DFT results

Al(001) on MgF2(100) (rutile structure) by r2SCAN+rVV10 with HSE06 band edges → n-type SBH 2.61 eV
L21 Co<sub>2</sub>FeAl(100) contact on cubic MgS(100) by r2SCAN+rVV10 with HSE06 band edges (remark: this method failed a lab check: a barrier's change between two metals on one substrate) → n-type SBH 0.726 eV, p-type SBH 3.11 eV
tetragonal Pt<sub>3</sub>Ge(211) contact on orthorhombic Na<sub>2</sub>PtO<sub>2</sub>(011) by r2SCAN+rVV10 with HSE06 band edges (remark: this method failed a lab check: a barrier's change between two metals on one substrate) → n-type SBH 1.98 eV, p-type SBH 1.21 eV
CuSe<sub>2</sub> contact to GaN(10-10) by r2SCAN with HSE06 band edges (remark: this method failed its lab check) → n-type SBH 1.56 eV, p-type SBH 1.60 eV
rhombohedral Y<sub>2</sub>C(10-14) contact on tetragonal BiOI(001) by r2SCAN+rVV10 with HSE06 band edges (remark: this method failed a lab check: a barrier's change between two metals on one substrate) → n-type SBH -0.289 eV, p-type SBH 2.30 eV
TiSi<sub>2</sub>(111) [Fddd] contact on monoclinic HfO<sub>2</sub>(11-1) by r2SCAN+rVV10 with HSE06 band edges (remark: this method failed a lab check: a barrier's change between two metals on one substrate) → n-type SBH 1.34 eV, p-type SBH 4.33 eV
V<sub>2</sub>C contact to InP(001) by r2SCAN with HSE06 band edges (remark: this method failed its lab check) → n-type SBH 0.34 eV, p-type SBH 1.00 eV
YAu contact to c-BN(110) by r2SCAN with HSE06 band edges (remark: this method failed its lab check) → n-type SBH 2.63 eV, p-type SBH 3.16 eV
Si<sub>2</sub>Tm<sub>2</sub>O<sub>7</sub>–4H-SiC interface by r2SCAN with hybrid band edges (remark: a learned potential made the glass; this method failed a lab check: barrier for electrons; 4f levels left out) → conduction-edge offset (barrier for electrons) 1.522 eV
PdSn3 on AlN(000-1) by r2SCAN with HSE06 band edges (remark: this method failed its lab check) → n-type SBH 2.82 eV, p-type SBH 2.79 eV
fcc Ag(111) contact on tetragonal Sr<sub>4</sub>P<sub>2</sub>O(001) by r2SCAN+rVV10 with HSE06 band edges (remark: this method failed a lab check: a barrier's change between two metals on one substrate) → n-type SBH 0.552 eV, p-type SBH 1.35 eV
cubic LaPt<sub>2</sub>(111) contact on antifluorite Li<sub>2</sub>O(111) by r2SCAN+rVV10 with HSE06 band edges (remark: this method failed a lab check: a barrier's change between two metals on one substrate) → n-type SBH 1.52 eV, p-type SBH 5.15 eV
Nb<sub>3</sub>Au<sub>2</sub> contact to CdTe(001) by r2SCAN with HSE06 band edges (remark: this method failed its lab check) → n-type SBH -0.01 eV, p-type SBH 1.26 eV
tetragonal ZrSiSe(001) contact on tetragonal ZnSnAs<sub>2</sub>(100) by r2SCAN+rVV10 with HSE06 band edges (remark: this method failed a lab check: a barrier's change between two metals on one substrate) → n-type SBH -0.0650 eV, p-type SBH 0.708 eV
AuZn on GaN(000-1) by r2SCAN with HSE06 band edges (remark: this method failed its lab check) → n-type SBH 1.79 eV, p-type SBH 1.36 eV
Ru2Si on CdSe(10-10) by r2SCAN with HSE06 band edges (remark: this method failed a lab check: a barrier's change between two contacts on one III–V crystal; this method failed a lab check: a barrier's change between two nitrides or other such compounds on Si or Ge) → n-type SBH 0.13 eV, p-type SBH 1.28 eV